{"compound": "hexagonal Ho (0001) on an orthorhombic TiSi (001) substrate, lattice match 2", "method": "r²SCAN+rVV10", "work of separation W_sep [J m⁻²]": 3.15, "shortest distance across the interface [Å]": 2.87, "contact potential [eV]": -0.708}
{"compound": "rhombohedral LiCoO2 (0001) on an anti-Ruddlesden–Popper Ca4Bi2O (001) substrate", "method": "r²SCAN+rVV10", "work of separation W_sep [J m⁻²]": 1.02, "shortest distance across the interface [Å]": 2.39, "dipole-induced potential shift at the interface [eV]": -3.69}
{"compound": "trigonal La2O2Se (0001) on a cubic GeTe (100) substrate, lattice match 2", "method": "r²SCAN+rVV10", "work of separation W_sep [J m⁻²]": 0.648, "shortest distance across the interface [Å]": 1.84, "dipole-induced potential shift at the interface [eV]": -1.11}
{"compound": "B2 VTc (100) on a TiO2 (100) (P42/mnm) substrate", "method": "r²SCAN+rVV10", "remark": "this method failed a lab check: work of separation", "work of separation W_sep [J m⁻²]": 2.74}
{"compound": "cubic ScAl3 (111) on a cubic RbH (100) substrate", "method": "r²SCAN+rVV10", "remark": "this method failed a lab check: work of separation", "work of separation W_sep [J m⁻²]": 0.55}
{"compound": "tetragonal LuVO4 (100) on a cubic HfO2 (111) substrate", "method": "r²SCAN+rVV10", "work of separation W_sep [J m⁻²]": 1.28, "shortest distance across the interface [Å]": 2.11, "dipole-induced potential shift at the interface [eV]": 0.44}
{"compound": "chalcopyrite CaGeN2 (101) on an orthorhombic TlI (010) substrate", "method": "r²SCAN+rVV10", "work of separation W_sep [J m⁻²]": 0.86, "shortest distance across the interface [Å]": 2.42, "dipole-induced potential shift at the interface [eV]": -1.85}
{"compound": "P6/mmm LaCu2(10-11) on R-3m KLaTe2(0001)", "method": "r²SCAN+rVV10", "remark": "this method failed a lab check: work of separation", "work of separation W_sep [J m⁻²]": 0.32}
{"compound": "Cu(111) on Nb2C(01−11) (anti-CdI2 structure)", "method": "r²SCAN+rVV10", "work of separation W_sep [J m⁻²]": 3.26, "interfacial work of adhesion (bounded above by 2γ of the metal) [J m⁻²]": 3.26, "Young–Dupré contact angle [degrees]": 40.5, "metal–substrate distance [Å]": 2.13}
{"compound": "trigonal Ta2C (0001) on a hexagonal LiPd (0001) substrate", "method": "r²SCAN+rVV10", "work of separation W_sep [J m⁻²]": 4.35, "shortest distance across the interface [Å]": 2.53, "contact potential [eV]": -0.183}
{"compound": "hexagonal LaSeF (10-14) on a PbFCl-type BaHCl (001) substrate, lattice match 3", "method": "r²SCAN+rVV10", "work of separation W_sep [J m⁻²]": 0.529, "shortest distance across the interface [Å]": 2.67, "dipole-induced potential shift at the interface [eV]": -0.0955}
{"compound": "cubic ZrIr3 (110) on a monoclinic Nb2Se3 (10-1) substrate", "method": "r²SCAN+rVV10", "work of separation W_sep [J m⁻²]": 2.07, "shortest distance across the interface [Å]": 2.33, "contact potential [eV]": -0.10}
{"compound": "rhombohedral Bi2Te2S (0001) on a rhombohedral KPrO2 (10-14) substrate, lattice match 2", "method": "r²SCAN+rVV10", "work of separation W_sep [J m⁻²]": 0.337, "shortest distance across the interface [Å]": 3.03, "dipole-induced potential shift at the interface [eV]": 0.895}
{"compound": "cubic TiW (111) [bcc (111)] on a fcc Rh (111) substrate", "method": "r²SCAN+rVV10", "work of separation W_sep [J m⁻²]": 5.56, "shortest distance across the interface [Å]": 2.30, "contact potential [eV]": -1.87}
{"compound": "F-43m AlAs(110) on R-3c AlF3(10-14)", "method": "r²SCAN+rVV10", "work of separation W_sep [J m⁻²]": 0.915, "shortest distance across the interface [Å]": 1.80, "dipole-induced potential shift at the interface [eV]": -1.38}
{"compound": "interface between In (101) and corundum-type Al2O3 (11−20)", "method": "r²SCAN+rVV10", "remark": "this method failed a lab check: a work of adhesion's change between two substrates", "work of separation W_sep [J m⁻²]": 0.560, "interfacial work of adhesion (bounded above by 2γ of the metal) [J m⁻²]": 0.557, "Young–Dupré contact angle [degrees]": 85.5, "observed": "In on Al2O3: work of adhesion 0.245 J/m² (liquid metal, sessile drop)"}
{"compound": "monoclinic NbSb2 (20-1) on a trigonal Ti2O (01-11) substrate", "method": "r²SCAN+rVV10", "work of separation W_sep [J m⁻²]": 2.28, "shortest distance across the interface [Å]": 2.71, "contact potential [eV]": 1.22}
{"compound": "P63/mmc Be(10-10) on Fd-3m Bi2Ir2O7(100)", "method": "r²SCAN+rVV10", "work of separation W_sep [J m⁻²]": 4.62, "shortest distance across the interface [Å]": 1.51, "contact potential [eV]": -0.0453}
{"compound": "Au(001) on YOF(0001) (rhombohedral oxyfluoride structure)", "method": "r²SCAN+rVV10", "remark": "this method failed a lab check: a work of adhesion's change between two substrates", "work of separation W_sep [J m⁻²]": 0.460, "interfacial work of adhesion (bounded above by 2γ of the metal) [J m⁻²]": 0.464, "Young–Dupré contact angle [degrees]": 132}
{"compound": "monoclinic HfZrO4 (001) [ferroelectric hafnia (100)] on an orthorhombic Ba2ZnBi2 (010) substrate", "method": "r²SCAN+rVV10", "work of separation W_sep [J m⁻²]": 0.85, "shortest distance across the interface [Å]": 2.76, "dipole-induced potential shift at the interface [eV]": 1.29}
{"compound": "orthorhombic AlO2H (100) on a TiO2 (110) (P42/mnm) substrate", "method": "r²SCAN+rVV10", "work of separation W_sep [J m⁻²]": 0.550, "shortest distance across the interface [Å]": 2.04, "dipole-induced potential shift at the interface [eV]": -0.971}
{"compound": "tetragonal YB4 (001) on a triclinic Ca2V2O7 (101) substrate", "method": "r²SCAN+rVV10", "remark": "this method failed a lab check: work of separation", "work of separation W_sep [J m⁻²]": 2.05}
{"compound": "fcc Au (100) on a monoclinic HfO2 (11-1) substrate", "method": "r²SCAN+rVV10", "remark": "this method failed a lab check: work of separation", "work of separation W_sep [J m⁻²]": 0.849}
{"compound": "interface between Rh (111) and MgTiO3 (0001)", "method": "r²SCAN+rVV10", "remark": "this method failed a lab check: a work of adhesion's change between two substrates", "work of separation W_sep [J m⁻²]": 1.02, "interfacial work of adhesion (bounded above by 2γ of the metal) [J m⁻²]": 1.02, "Young–Dupré contact angle [degrees]": 128}